DFT results

We ran DFT (r2SCAN) on Gd2CoAl4Ge2 (I4/mmm) and found that its maximum spin moment within an atomic sphere is 7.11 μ_B.